Calculated properties

Rh3In2Sb (Cmcm) / DFT (r2SCAN) / E above hull 111 meV atom⁻¹ / cohesion energy 4.36 eV per atom / total DOS at the Fermi energy 0.32 per eV per atom / Sommerfeld parameter γ from the bare DOS at EF 4.56 mJ/(mol K²) / density 9.55 g/cm³ / heat of formation with spin-orbit effects included -0.410 eV per atom
Fe83Co5P12 glass / DFT (r2SCAN) (remark: a learned potential made the glass) / lattice vibrational entropy at 300 K 3.46 k_B per atom / ZPE 38.9 meV atom⁻¹
Cu4Zn5Al (C2/m) / DFT (r2SCAN) / E above hull 70 meV atom⁻¹ / cohesion energy 2.73 eV per atom / total DOS at the Fermi energy 0.26 per eV per atom / Sommerfeld parameter γ from the bare DOS at EF 6.2 mJ/(mol K²) / density 7.38 g/cm³
Ta3Ni2(110) surface (I4/mmm), t_film = 6.7 Å / PBEsol+DMFT / electronic specific heat coefficient 20.260 mJ/(mol K²)
Mg5HfIn6 (Immm) / DFT (r2SCAN) / E above hull 27 meV atom⁻¹ / cohesion energy 2.58 eV per atom / total DOS at the Fermi energy 0.40 per eV per atom / Sommerfeld parameter γ from the bare DOS at EF 11.4 mJ/(mol K²) / density 6.19 g/cm³ / heat of formation with spin-orbit effects included -0.144 eV per atom
Mn3Al4 (C2/m) / DFT (r2SCAN) / E above hull 121 meV atom⁻¹ / cohesion energy 3.62 eV per atom / total DOS at the Fermi energy 0.53 per eV per atom / Sommerfeld parameter γ from the bare DOS at EF 8.68 mJ/(mol K²) / density 4.49 g/cm³
Ca2Pd2AgAu5 (P4/mbm) / DFT (r2SCAN) / E above hull 20 meV atom⁻¹ / cohesion energy 3.76 eV per atom / total DOS at the Fermi energy 0.25 per eV per atom / Sommerfeld parameter γ from the bare DOS at EF 5.8 mJ/(mol K²) / density 11.87 g/cm³ / heat of formation with spin-orbit effects included -0.528 eV per atom
Pd6GeAs2 (P-62m) / DFT (r2SCAN) / E above hull 0.0 meV atom⁻¹ / cohesion energy 4.24 eV per atom / total DOS at the Fermi energy 0.46 per eV per atom / Sommerfeld parameter γ from the bare DOS at EF 9.81 mJ/(mol K²) / density 10.34 g/cm³
Ti6Au4InPb (I4/mmm) / PBEsol+DMFT / electronic specific heat coefficient 48.26 mJ/(mol K²)
Nb2MnFeIr2Al2 (P-4m2), (001) plane strained biaxially by +1.5% / PBEsol+DMFT / electronic specific heat coefficient 34.048 mJ/(mol K²)
Li7Ge2 (Cmmm) / DFT (r2SCAN) / E above hull 19 meV atom⁻¹ / cohesion energy 2.43 eV per atom / total DOS at the Fermi energy 0.11 per eV per atom / Sommerfeld parameter γ from the bare DOS at EF 2.34 mJ/(mol K²) / density 2.38 g/cm³ [expt.: density 2.25 g/cm³]
Ca15NiIr4O24 (C2) / r2SCAN+U / E above hull 42 meV atom⁻¹ / total DOS at the Fermi energy 0.19 per eV per atom / Sommerfeld parameter γ from the bare DOS at EF 19.8 mJ/(mol K²) / density 5.45 g/cm³ / heat of formation with spin-orbit effects included -2.585 eV per atom
Ba3SrCu4 (P3m1) / r2SCAN+rVV10 / E above hull 6 meV atom⁻¹ / cohesion energy 3.16 eV per atom / total DOS at the Fermi energy 0.52 per eV per atom / Sommerfeld parameter γ from the bare DOS at EF 9.68 mJ/(mol K²) / density 4.65 g/cm³
NaTiS2 (P-3m1), at 15 GPa / PBEsol+DMFT / electronic specific heat coefficient 6.460 mJ/(mol K²)
CsAuO (I4/mmm) / r2SCAN+rVV10 / constant-volume heat capacity at 50 K 36.0 J/(mol K) / constant-volume heat capacity at 100 K 49.2 J/(mol K) / constant-volume heat capacity at 200 K 60.9 J/(mol K) / constant-volume heat capacity at 298 K 66.9 J/(mol K) / constant-volume heat capacity at 600 K 72.3 J/(mol K) / constant-volume heat capacity at 1000 K 73.8 J/(mol K)
Ce3Pt4 (R-3) / DFT (r2SCAN) / E above hull 4 meV atom⁻¹ / cohesion energy 6.13 eV per atom / total DOS at the Fermi energy 1.30 per eV per atom / Sommerfeld parameter γ from the bare DOS at EF 21.49 mJ/(mol K²) / density 12.83 g/cm³ / heat of formation with spin-orbit effects included -1.137 eV per atom
Y3IrCuNiAl3 (P-6) / PBEsol+DMFT / electronic specific heat coefficient 19.017 mJ/(mol K²)
Nb6Ru5Pt (C2/m) / DFT (r2SCAN) / E above hull 66 meV atom⁻¹ / cohesion energy 6.62 eV per atom / total DOS at the Fermi energy 0.72 per eV per atom / Sommerfeld parameter γ from the bare DOS at EF 20.3 mJ/(mol K²) / density 10.96 g/cm³ / heat of formation with spin-orbit effects included -0.310 eV per atom
Co3PtSi8 (Pm-3m) / DFT (PBEsol) / linear CTE α_avg (300 K) 8.482 ×10⁻⁶ K⁻¹ / mode-averaged Grüneisen parameter at T = 300 K 1.707 / Cp at 300 K 261.2 J/(mol K) / entropy at 298.15 K 264.1 J/(mol K)
Sc3GaO (Cmcm) / DFT (r2SCAN) / constant-volume heat capacity at 50 K 18.0 J/(mol K) / constant-volume heat capacity at 100 K 57.5 J/(mol K) / constant-volume heat capacity at 200 K 98.0 J/(mol K) / constant-volume heat capacity at 298 K 111.0 J/(mol K) / constant-volume heat capacity at 600 K 121.0 J/(mol K) / constant-volume heat capacity at 1000 K 123.5 J/(mol K)
Ni4AuIn (F-43m) / DFT (r2SCAN) / E above hull 112 meV atom⁻¹ / cohesion energy 4.05 eV per atom / total DOS at the Fermi energy 0.77 per eV per atom / Sommerfeld parameter γ from the bare DOS at EF 10.92 mJ/(mol K²) / density 11.56 g/cm³ / heat of formation with spin-orbit effects included 0.013 eV per atom
Y7Pd2Se2 (Imm2) / DFT (r2SCAN) / E above hull 22 meV atom⁻¹ / cohesion energy 4.89 eV per atom / total DOS at the Fermi energy 0.64 per eV per atom / Sommerfeld parameter γ from the bare DOS at EF 16.5 mJ/(mol K²) / density 5.81 g/cm³
Y4ZnInO (Cmcm) / DFT (r2SCAN) / E above hull 93 meV atom⁻¹ / cohesion energy 4.47 eV per atom / total DOS at the Fermi energy 0.45 per eV per atom / Sommerfeld parameter γ from the bare DOS at EF 7.42 mJ/(mol K²) / density 5.45 g/cm³
BaRh2Ge2(101) surface (I4/mmm), t_film = 3.9 Å / PBEsol+DMFT / electronic specific heat coefficient 13.180 mJ/(mol K²)
RbHf2N3 (I4/mmm) / r2SCAN, harmonic / r2SCAN first phonon gap ω_top/ω_bottom (no gap = 1) 1.04 / DFT-r2SCAN zero point energy 59.3 meV atom⁻¹ / lattice vibrational entropy (r2SCAN, T = 298 K) 140.4 J/(mol K)
Co4Cu, slab model of the (110) surface, thickness ≈ 12 Å, indexed as {210} in the underlying cubic cell / PBEsol+DMFT / electronic specific heat coefficient 112.00 mJ/(mol K²)
Mg2GaO2(BO3) (Pbam) / DFT (r2SCAN) / S_vib(50 K) 2.7 J/(mol K) / S_vib(100 K) 17.1 J/(mol K) / S_vib(200 K) 68.4 J/(mol K) / S_vib(298 K) 119.7 J/(mol K) / S_vib(600 K) 242.1 J/(mol K) / S_vib(1000 K) 347.4 J/(mol K)
Sr3Ga3SbSi2O14 (P321) / DFT (r2SCAN) / average atomic volume at 300 K 13.29 Å^3/atom / ρ(300 K) 4.75 g/cm³ / B_static 110 GPa / 0 K bulk modulus 108 GPa / 300 K bulk modulus 106 GPa / Cp(300 K) 419 J/(mol K)
BaYCoMnO5 (Cm) / r2SCAN+U / S_vib(50 K) 16.2 J/(mol K) / S_vib(100 K) 57.6 J/(mol K) / S_vib(200 K) 144.9 J/(mol K) / S_vib(298 K) 215.1 J/(mol K) / S_vib(600 K) 358.2 J/(mol K) / S_vib(1000 K) 469.8 J/(mol K)
Y2V2Si2C (C2/m) / DFT (r2SCAN) / E above hull 56 meV atom⁻¹ / cohesion energy 5.64 eV per atom / total DOS at the Fermi energy 0.44 per eV per atom / Sommerfeld parameter γ from the bare DOS at EF 7.28 mJ/(mol K²) / density 4.86 g/cm³
AgGa6Sn (P-1) / DFT (r2SCAN) / E above hull 133 meV atom⁻¹ / cohesion energy 2.77 eV per atom / total DOS at the Fermi energy 0.36 per eV per atom / Sommerfeld parameter γ from the bare DOS at EF 6.72 mJ/(mol K²) / density 6.85 g/cm³ / heat of formation with spin-orbit effects included 0.131 eV per atom
SnO2Se2Cl8 (C2/c) / r2SCAN+rVV10 / constant-volume heat capacity at 50 K 113 J/(mol K) / constant-volume heat capacity at 100 K 190 J/(mol K) / constant-volume heat capacity at 200 K 260 J/(mol K) / constant-volume heat capacity at 298 K 287 J/(mol K) / constant-volume heat capacity at 600 K 313 J/(mol K) / constant-volume heat capacity at 1000 K 320 J/(mol K)